formula & space group & functional & remark & ΔH$_{f}$ [eV per atom] \\
\hline
Mg$_{6}$Ir & Cmcm, #63 & DFT-r2SCAN & - & -0.20 \\
AcMnN$_{2}$ & I$\bar{4}$2d, #122 & DFT-r2SCAN & - & -0.80 \\
C8H12Cl6N4O2Re & P21/c & r2SCAN+rVV10 & - & -0.45 \\
B$_{7}$P$_{4}$Sb$_{3}$ & R3m, #160 & r2SCAN+D3(BJ)-ATM+SOC & doubtful: it includes the strain energy of another functional's geometry & 0.01 \\
Rb$_{2}$In$_{2}$PbSn & P4mm, #99 & MACE-MPA-0 (machine-learned potential) & - & -0.21 \\
La4YAg & P4/mmm & DFT-r2SCAN & - & -0.08 \\
Y$_{3}$Al$_{2}$N$_{5}$ & Immm, #71 & LAK & doubtful: it includes the strain energy of another functional's geometry & -1.30 \\
AgCuAl & I4mm & RPA@r2SCAN & doubtful: it includes the strain energy of another functional's geometry & -0.09 \\
Co$_{4}$Ni$_{7}$Zn & P4/mmm, #123 & DFT-r2SCAN & - & -0.04 \\
NaTl$_{2}$AsCl$_{6}$ & R$\bar{3}$, #148 & r2SCAN+rVV10 & - & -1.25 \\
NaNb3O8 & Ia-3 & DFT-HSE06 & - & -2.47 \\
MgTiCu$_{4}$ & F$\bar{4}$3m, #216 & DFT-HSE06 & doubtful: it includes the strain energy of another functional's geometry & 0.01 \\
Rb2LiCmCl6 & Fm-3m & r2SCAN+rVV10 & - & -2.41 \\
Ga$_{2}$BNAs$_{2}$ & P3m1, #156 & DFT-r2SCAN & - & -0.12 \\
ordered Cs$_{0.5}$Rb$_{0.5}$ReO$_{4}$ & R$\bar{3}$m, #166 & DFT-r2SCAN & - & -2.03 \\
Hf$_{3}$ZrNi$_{4}$Ga$_{2}$BiSb & C2, #5 & DFT (LDA) & doubtful: it includes the strain energy of another functional's geometry & -0.61 \\
hafnium(IV) telluride (HfTe$_{2}$) & P6$_{3}$mc, #186 & RPA@r2SCAN & - & -0.92 \\
Zr$_{6}$PdGa & Pm$\bar{3}$, #200 & MACE-MPA-0 (machine-learned potential) & - & -0.33 \\
ordered Ba$_{0.5}$Sr$_{0.5}$CoRh$_{2}$In$_{4}$ & P2/m, #10 & DFT-r2SCAN & - & -0.31 \\
TiNi$_{7}$ & P$\bar{6}$m2, #187 & DFT-r2SCAN & - & -0.15 \\
Zr$_{6}$PtPb & F4$_{1}$32, #210 & DFT-r2SCAN & - & -0.46 \\
TiPtSi & P6$_{3}$mc, #186 & DFT-HSE06 & - & -1.07 \\
Sc$_{3}$Hf$_{2}$TiC$_{4}$ & P$\bar{3}$m1, #164 & DFT-r2SCAN & - & -0.81 \\
magnesium diarsenate (Mg$_{2}$As$_{2}$O$_{7}$) & Fd$\bar{3}$m, #227 & DFT-r2SCAN & - & -1.92 \\